Calculations on N replacing S (NS) in Sr2P2S6 (P21/c) (site 4e at 0.09 0.2 0.94) with r²SCAN with HSE06 band edges yield a trap level E_t − E_v (+/0) of 0.65 eV, a trap depth E_c − E_t (+/0) of 3.62 eV, a trap level E_t − E_v (0/−) of 1.27 eV and a trap depth E_c − E_t (0/−) of 3.00 eV.

Calculations on CuTe2 (Pa-3) with DFT (r2SCAN) yield a PDOS(E_F) of copper 3d orbitals per eV per atom of Cu of 0.38, a PDOS(E_F) of tellurium 5s orbitals per eV per atom of Te of 0.012 and a PDOS(E_F) of tellurium 5p orbitals per eV per atom of Te of 0.66.

With r²SCAN+rVV10, we obtain for CsKNaCl3 (P21/m) a m_e* of 0.45 mₑ.

Calculations on Y3Sc2Sb3 (P63/mcm) with r²SCAN+rVV10 yield a magnetic moment at the Y site of 0.06 μ_B and a magnetic moment at the Sc site of 0.41 μ_B.

Calculations on a Ga-on-P antisite (GaP) in Sr3Ga2P4 (C2/c) (site 8f at 0.12 0.32 0.02) with hybrid DFT (HSE06) yield a trap level E_t − E_v (−/2−) of 1.45 eV and a trap depth E_c − E_t (−/2−) of 0.33 eV.

Calculations on Sc4C2AsS (P-6m2) with DFT (r2SCAN) (remark: metallic, and in good metals electrons carry most of the heat) yield a bulk modulus divided by modulus of rigidity of 1.51, a longitudinal sound velocity of 7.65 km s⁻¹, a transverse elastic wave velocity v_t of 4.54 km s⁻¹, an average sound velocity of 5.02 km s⁻¹, a Debye characteristic temperature of 596 K and a minimum lattice thermal conductivity κ_min of 1.5 W/(m K).

Calculations on Si on O's site in amorphous Si2N2O (mean over sites) with hybrid DFT (HSE06) (remark: this method missed its lab check in oxides; a learned potential made the glass) yield an E_vert(0→+1) referenced to the valence band maximum of 0.80 eV, a vertical charge transition level below the CBM, charge 0 to +1 of 3.97 eV, an E_vert(-1→0) referenced to the valence band maximum of 1.62 eV, a vertical charge transition level below the CBM, charge -1 to 0 of 3.05 eV, an E_vert(-1→-2) referenced to the valence band maximum of 4.63 eV and a vertical charge transition level below the CBM, charge -1 to -2 of 0.03 eV.

Calculations on gamma-lithium beryllium silicate with DFT (r2SCAN) yield a bulk modulus divided by modulus of rigidity of 1.65, a longitudinal sound velocity of 8.86 km s⁻¹, a transverse elastic wave velocity v_t of 5.13 km s⁻¹, an average sound velocity of 5.69 km s⁻¹, a Debye characteristic temperature of 815 K and a minimum lattice thermal conductivity κ_min of 2.5 W/(m K).